Calculated properties

[DFT-r2SCAN] orthorhombic Fe4Zn [Fmmm, no. 69]: magnetisation = 2.03 T, spin polarisation at Fermi level = -42 %
[r²SCAN+U] trigonal FeIrO6Ti [P-31c, no. 163]: magnetisation = 0.37 T, spin polarisation at Fermi level = 100 %
[r²SCAN+rVV10] monoclinic Cl8InNpPb2 [P2/m, no. 10]: magnetisation = 0.12 T
[r²SCAN+U] FeCrIrO6 [P-31c]: magnetisation = 0.63 T, spin polarisation at Fermi level = 100 %
[r²SCAN+U+rVV10] monoclinic Cl6RbSrTi [Cc, no. 9]: magnetisation = 0.049 T
[DFT-r2SCAN] tetragonal BiCaCr2O8 [I-4m2, no. 119]: magnetisation = 0.070 T, spin polarisation at Fermi level = 100 %
[DFT-r2SCAN] Ba2EuPaO6 [P21/c]: magnetisation = 0.41 T
[r²SCAN+rVV10] Ga2AmCl8 [P2/c]: magnetisation = 0.28 T
[DFT-r2SCAN] orthorhombic BiCSc3 [Cmmm, no. 65]: magnetisation = 0.028 T, spin polarisation at Fermi level = 5 %
[DFT-r2SCAN] tetragonal FeV3 [P4/mmm, no. 123]: magnetisation = 0.040 T, spin polarisation at Fermi level = 23 %